DFT results

Crystal	Space group	Method	Remark	Result
Zn₂AgSc₄Mg	#166	PBEsol	-	volume of the conventional unit cell (hexagonal axes, 24 atoms) 463.8 Å³; volume per atom 19.32 Å³
B2AsSb	P-4m2	PBEsol+D3(BJ)	-	volume of the conventional unit cell (4 atoms) 60.89 Å³
Sr₂V₃O₉H	#11	r2SCAN+U	-	volume of the conventional unit cell (Z = 2) 378.9 Å³; volume per atom 12.63 Å³
HfZrSc₂O₇	#36	SevenNet-0+D3(BJ) (machine-learned potential)	-	volume of the conventional unit cell 567.7 Å³; number of formula units Z 4
TiMoCu6	P4/mmm	PBEsol	-	volume of the conventional unit cell 101.3 Å³; number of atoms in the cell 8
ilmenite TiNiO₃	-	r2SCAN	not the ground state	volume of the conventional unit cell (hexagonal axes, 30 atoms) 300.1 Å³; volume per atom 10.00 Å³
Nb2WGa2	P4/mbm	r2SCAN	-	volume of the conventional unit cell 160.7 Å³; number of formula units Z 2
PdNa₂S₂	#36	optB86b-vdW	-	volume of the conventional unit cell 397.2 Å³; number of formula units Z 4
HfRb₂Cl₆	#148	r2SCAN+D3(BJ)-ATM	-	volume of the conventional unit cell (hexagonal axes) 770.0 Å³; number of formula units Z 3
Zn₂Fe₂C	#164	r2SCAN	-	volume of the conventional unit cell (5 atoms) 56.10 Å³; volume per atom 11.22 Å³
CuNiCo₂	#139	PBE	-	volume of the conventional unit cell (8 atoms) 89.33 Å³
Ag₃Co₂Hf₃	#189	SevenNet-0 (machine-learned potential)	-	volume of the conventional unit cell (Z = 1) 140.3 Å³; volume per atom 17.54 Å³
Ga₃RhSc₂	#69	r2SCAN	-	volume of the conventional unit cell 822.2 Å³; number of formula units Z 8; volume per atom 17.13 Å³
Cu₂SrGeAs	#107	r2SCAN	-	volume of the conventional unit cell 185.0 Å³; number of formula units Z 2; volume per atom 18.50 Å³
SnSF₂	#1	r2SCAN+rVV10	-	volume of the conventional unit cell (Z = 19) 1374 Å³; volume per atom 18.08 Å³
Ca2CuO3	Immm	r2SCAN+rVV10	-	volume of the conventional unit cell 147.2 Å³; number of formula units Z 2
Be₂Pd₂CoLi	#123	r2SCAN	-	volume of the conventional unit cell (6 atoms) 65.58 Å³; volume per atom 10.93 Å³
ordered Na₀.₂₅Li₀.₇₅H	#221	PBE	-	volume of the conventional unit cell (8 atoms) 78.72 Å³; volume per atom 9.840 Å³
MoPAs	Cmc21	PET-MAD-S 1.6 (machine-learned potential)	-	volume of the conventional unit cell 192.5 Å³; number of atoms in the cell 12
InNaCs₂I₄	#10	r2SCAN	-	volume of the conventional unit cell 383.3 Å³; number of atoms in the cell 8
Sc2GeS4	R-3m	rVV10	-	volume of the conventional unit cell (hexagonal axes) 489.7 Å³; number of atoms in the cell 21
RuFeNi₂O₆	#146	r2SCAN+U	-	volume of the conventional unit cell (hexagonal axes, Z = 3) 303.6 Å³; volume per atom 10.12 Å³
GaMn₂AgTe₄	#121	PBEsol	not the ground state	volume of the conventional unit cell 477.5 Å³; number of formula units Z 2
C14H14O2S	Pc	r2SCAN+rVV10	-	volume of the conventional unit cell (Z = 2) 564.8 Å³; volume per atom 9.110 Å³